With r2SCAN, we obtain for Cu₂HgSnSeS₃ (space group #8) a unit cell volume of 353.6 Å³ and a number of atoms in the cell of 16.
With r2SCAN, we obtain for V₂Re (space group #164) a unit cell volume (3 atoms) of 40.77 Å³.
Calculations on MgIn2Bi2 (space group Cm) with r2SCAN+rVV10 yield a unit cell volume (Z = 2) of 303.4 Å³.
Calculations on ordered Mg₀.₅Cd₀.₅S (space group #160) with LDA yield a unit cell volume (hexagonal axes, 12 atoms) of 278.0 Å³ and a volume per atom of 23.16 Å³.
With HSE06, we obtain for HfVO₄ (space group #12) a unit cell volume (Z = 4) of 310.6 Å³.
With PBE, we obtain for CuAu-ordered GaAlN₂ a unit cell volume of 44.84 Å³ and a number of formula units Z of 1.
With PBEsol, we obtain for Ni2VP3 (space group Pmc21) a unit cell volume (Z = 2) of 143.1 Å³ and a volume per atom of 11.92 Å³.
Calculations on Ni₂ZrGe (space group #194) with r2SCAN yield a unit cell volume of 114.0 Å³ and a number of atoms in the cell of 8.